When MoTaW$_{5}$ in Fmm2 is calculated with EAM (force field), the cell volume is 450.8 Å³ and the number of atoms in the cell is 28. When F$_{6}$TaTl in R$\bar{3}$ is calculated with r2SCAN, the cell volume (hexagonal axes) is 391.4 Å³ and the number of formula units Z is 3. When AsCa$_{4}$CsP$_{2}$ in P4/mmm is calculated with HSE06, the cell volume (Z = 1) is 283.8 Å³. We ran r2SCAN on AlIn$_{2}$Sb$_{3}$ in I$\bar{4}$m2 and found that its cell volume is 397.6 Å³ and its number of atoms in the cell is 12. We ran r2SCAN on NbSi4N7 in F-43m and found that its cell volume (Z = 4) is 545.8 Å³. When CO$_{4}$Si in I4$_{1}$md is calculated with r2SCAN, the cell volume is 227.0 Å³, the number of atoms in the cell is 24 and the volume per atom is 9.459 Å³. We ran optB86b-vdW on NaCl-type AgI and found that its cell volume is 224.0 Å³ and its number of atoms in the cell is 8. We ran PBEsol on HgS$_{2}$Zn in R3m and found that its cell volume (hexagonal axes) is 266.5 Å³ and its number of formula units Z is 3. We ran HSE12s+SOC on Rh3Cd2Sb in P-3m1 and found that its cell volume (6 atoms) is 96.80 Å³. We ran PBEsol on Hf$_{2}$O$_{6}$Zr in P$\bar{3}$m1 and found that its cell volume (9 atoms) is 96.62 Å³ and its volume per atom is 10.74 Å³. We ran PBE+D3+SOC on zinc-blende AlAs in F-43m and found that its cell volume is 187.0 Å³, its number of formula units Z is 4 and its volume per atom is 23.38 Å³. We ran r2SCAN on AlAu$_{6}$Ba$_{2}$Tl$_{5}$ in Pm and found that its cell volume (14 atoms) is 356.7 Å³.